Calculated properties

Task: estimate the r2SCAN+rVV10 result for Ca6In2NSe (Fm-3m, no. 225).
Answer: EFG Vzz (Se) 0.33 ×10²¹ V/m² and asymmetry parameter η of the Se EFG tensor 0.00

Q: What does r2SCAN+rVV10 give for ordered LiI0.5Br0.5 (P3m1, no. 156)?
A: The EFG Vzz (I) is 4.81 ×10²¹ V/m², the asymmetry parameter η of the I EFG tensor is 0.00, the magnitude of e²qQ/h at the I site is 80.1 MHz, the highest I NQR frequency is 24.0 MHz, the EFG Vzz (Br) is -2.91 ×10²¹ V/m² and the asymmetry parameter η of the Br EFG tensor is 0.00.

Q: What does r²SCAN give for SrMgAlSn2 (I-4m2, no. 119)?
A: The EFG Vzz (Sn) is -16.3 ×10²¹ V/m² and the asymmetry parameter η of the Sn EFG tensor is 0.76.

Task: estimate the r²SCAN result for Fe2Rh3Pt2 (Cmmm, no. 65).
Answer: EFG Vzz (Fe) 1.28 ×10²¹ V/m² and asymmetry parameter η of the Fe EFG tensor 0.15

Task: estimate the r²SCAN result for AgSnO(PO4) (C2/c, no. 15).
Answer: EFG Vzz (Ag) -11.0 ×10²¹ V/m², asymmetry parameter η of the Ag EFG tensor 0.70, EFG Vzz (Sn) -23.6 ×10²¹ V/m², asymmetry parameter η of the Sn EFG tensor 0.42, EFG Vzz (P) 0.66 ×10²¹ V/m² and asymmetry parameter η of the P EFG tensor 0.89

Task: estimate the r²SCAN result for GdLu3S6 (P21/m, no. 11).
Answer: EFG Vzz (Gd) -3.18 ×10²¹ V/m², asymmetry parameter η of the Gd EFG tensor 0.86, magnitude of e²qQ/h at the Gd site 97.7 MHz and highest Gd NQR frequency 54.5 MHz

Q: What does r²SCAN give for SrMgAgAu2 (I-4m2, no. 119)?
A: The EFG Vzz (Sr) is 3.68 ×10²¹ V/m², the asymmetry parameter η of the Sr EFG tensor is 0.00, the magnitude of e²qQ/h at the Sr site is 27.1 MHz, the highest Sr NQR frequency is 4.52 MHz and the EFG Vzz (Mg) is -0.04 ×10²¹ V/m².

Q: What does r²SCAN give for Ca2LaIn3 (Cmmm)?
A: The EFG Vzz (La) is -2.40 ×10²¹ V/m², the asymmetry parameter η of the La EFG tensor is 0.55, the magnitude of e²qQ/h at the La site is 11.9 MHz and the highest La NQR frequency is 2.48 MHz.

Q: What does r2SCAN+U give for CrGeWO6 (P42nm, no. 102)?
A: The EFG Vzz (Cr) is -2.25 ×10²¹ V/m², the asymmetry parameter η of the Cr EFG tensor is 0.34, the magnitude of e²qQ/h at the Cr site is 8.17 MHz, the highest Cr NQR frequency is 4.16 MHz, the EFG Vzz (Ge) is 2.63 ×10²¹ V/m² and the asymmetry parameter η of the Ge EFG tensor is 0.45.

Task: estimate the r²SCAN result for Ti6FeNi5 (P2/m).
Answer: EFG Vzz (Fe) -1.76 ×10²¹ V/m² and asymmetry parameter η of the Fe EFG tensor 0.59

Q: What does r2SCAN+U give for Sr2GaMoO6 (P21/c, no. 14)?
A: The EFG Vzz (Sr) is 2.42 ×10²¹ V/m², the asymmetry parameter η of the Sr EFG tensor is 0.73, the magnitude of e²qQ/h at the Sr site is 17.8 MHz, the highest Sr NQR frequency is 2.84 MHz, the EFG Vzz (Ga) is 4.68 ×10²¹ V/m² and the asymmetry parameter η of the Ga EFG tensor is 0.31.

Task: estimate the r²SCAN result for BiMg2VO6 (Pnma, no. 62).
Answer: EFG Vzz (Bi) -38.4 ×10²¹ V/m², asymmetry parameter η of the Bi EFG tensor 0.30, magnitude of e²qQ/h at the Bi site 392 MHz, highest Bi NQR frequency 64.8 MHz, EFG Vzz (V) -0.92 ×10²¹ V/m² and asymmetry parameter η of the V EFG tensor 0.68